Calculations on monoclinic ThSe2Br2 (space group C2/m) with r2SCAN+rVV10 yield an elastic stiffness C44 of 8.3 GPa, an elastic stiffness C55 of 4.6 GPa, an elastic stiffness C66 of 15.6 GPa, an elastic stiffness C15 of -1.2 GPa, an elastic stiffness C25 of -1.2 GPa and an elastic stiffness C35 of -2.0 GPa.
Calculations on anti-Ruddlesden–Popper Ba4As2O (space group I4/mmm) with HSE06 + spin-orbit coupling yield an intrinsic Seebeck coefficient at 600 K with DOS scattering of -583 μV/K and an intrinsic Seebeck coefficient at 900 K with DOS scattering of -509 μV/K.
With r2SCAN, we obtain for monoclinic TlHgRu2O8 (space group C2/m) a total magnetic moment per atom of 0.0 Bohr magnetons per atom.
With r2SCAN, we obtain for trigonal Cr2S3 (at 300 K) a 100 × F_cubic/F_harmonic at classical thermal displacements of 16 and a 100 × τ_4ph⁻¹/τ_total⁻¹ for heat-carrying modes of 4.
Calculations on tetragonal NbMoAl6 (space group P4/mmm) (-4.5% uniaxial strain along [001]) with HSE06 yield a calculated band gap of 0.0 eV.
With r2SCAN+rVV10, we obtain for Pnma Ni3B(011) on P63/mmc Ru(10-10) a work of separation of 5.19 J/m^2, a shortest interfacial contact distance of 2.15 Å and a contact potential difference Φ(Ni3B) − Φ(Ru) of -0.0189 eV.
Calculations on holes in BaAuSeF (space group Cmme) with HSE06 + spin-orbit coupling yield a 300 K Seebeck coefficient when doped to 1e+18 carriers per cubic centimeter of 463 μV/K, a 300 K Seebeck coefficient when doped to 1e+19 carriers per cubic centimeter of 265 μV/K, a 300 K Seebeck coefficient when doped to 1e+20 carriers per cubic centimeter of 81 μV/K and a 300 K Seebeck coefficient when doped to 1e+21 carriers per cubic centimeter of 32 μV/K.
With PBEsol, we obtain for Al3N2P (space group I-4m2) (on the lattice of Ga3N2P) a lowest zone-centre optic mode frequency (negative when imaginary) of 174.9 cm⁻¹.
With r2SCAN, we obtain for tetragonal ZrNiP2 (space group P4/nmm) a spectral width of the hyperbolic regime of 0.00 eV and a ⟨ε_2^inter⟩ (800–2500 nm) of 44.
With rev-vdW-DF2, we obtain for Al3N2As (space group P3m1) a mean atomic volume of 14 Å3/atom.
With r2SCAN, we obtain for hexagonal TmMn6Ga2Sn4 (space group P6/mmm) (remark: metallic, and in good metals electrons carry most of the heat) a B/G ratio of 1.25, a compressional wave velocity of 4.24 km/s, a shear wave velocity of 2.64 km/s, an average speed of sound of 2.91 km/s, a Debye temperature (Θ_D) of 330 K and a minimum lattice thermal conductivity of 0.77 W/m-K.
Calculations on SrMnCuGe2 (space group I-4m2) with r2SCAN yield a bulk modulus K of 72 GPa.
Calculations on the (111) surface of L12 Ni3Cu (terminated by Ni3Cu over Ni3Cu) with r2SCAN yield a surface relaxation Δz of the outer Ni atoms (relative to the slab center, outward positive) of -0.04 Å and a surface relaxation Δz of the outer Cu atoms (relative to the slab center, outward positive) of 0.05 Å.
Calculations on tetragonal LaCu2Al9 (space group I4_1/amd) with r2SCAN yield a La 5d PDOS at E_F (states/eV/La atom) of 0.79, a La 4f PDOS at E_F (states/eV/La atom) of 0.18, a Cu 3d PDOS at E_F (states/eV/Cu atom) of 0.11 and an Al 3p PDOS at E_F (states/eV/Al atom) of 0.26.
Calculations on the point defect Ni_i in orthorhombic Ga2SnO4 (space group Ama2) with the study of a defect in DD-RSH-CAM (with r2SCAN's lattice and size correction) yield a DD-RSH-CAM donor ionization energy of 1.37 eV, a defect acceptor ionization energy E_A − E_V from DD-RSH-CAM of 3.84 eV and a distance of the deepest charge transition level from the closer band edge, calculated with DD-RSH-CAM of 1.67 eV.
Calculations on a Mo(110)/Bi2Se3(0001) junction with r2SCAN+rVV10 yield a shortest interfacial contact distance of 2.47 Å and an interfacial dipole shift of -0.288 eV.
Calculations on monoclinic Bi2CoSnO6 (space group P2_1/c) (at 300 K) with r2SCAN+U yield a phonon frequency below which 50% of the heat is carried for a grain size of 100 nm of 86 cm⁻¹ and a phonon frequency below which 90% of the heat is carried for a grain size of 100 nm of 350 cm⁻¹.
Calculations on cubic NiAlCr4S8 (space group F-43m) with r2SCAN and HSE06 yield a high-frequency dielectric constant of 8.55, an ε_ion of 2.12, an optical index n of 2.92, a refractive index anisotropy (Δn) of 0.000, a normal-incidence reflectivity from ε_∞ of 0.240 and an electronic polarisability of 41.3 Å³ per formula unit.
Calculations on monoclinic LaAuSe2 (space group C2/m) (-3% biaxial strain in the (001) plane) with PBEsol yield a lowest zone-centre optic mode frequency (negative when imaginary) of 16.44 cm⁻¹.
With TASK, we obtain for tetragonal VCuZn6 (space group P4/mmm) an electronic DOS in a window of about ±0.2 eV centered on the Fermi energy of 0.355 states/eV per atom.
With B1WC, we obtain for cubic Rn (space group Im-3m) (at 6 GPa) a calculated minimum direct band gap of 5.532 eV.
With r2SCAN, we obtain for cubic MnNi4Pt (space group F-43m) an average QTAIM atomic volume of Mn of 10.6 Å³, an average QTAIM atomic volume of Ni of 10.7 Å³ and an average QTAIM atomic volume of Pt of 18.4 Å³.
With r2SCAN+rVV10 with HSE06 band edges, we obtain for the point defect Te_S in monoclinic Cu2HgSiTe3S (space group Cm) (in the growth that favours it most) (remark: Its formation energy is below zero at every Fermi level, so either the crystal takes up this defect in bulk, or a competing phase that would limit it isn't listed) an E_form (E_F at midgap) of -0.17 eV.
Calculations on cubic Ni2GaS4 (space group Fd-3m) with PBEsol+DMFT yield a largest lasting magnetic moment of any d shell in the paramagnetic regime of 0.516 μB, a maximum instantaneous local moment of a d shell of 1.196 μB and a QP mass enhancement of 1.887.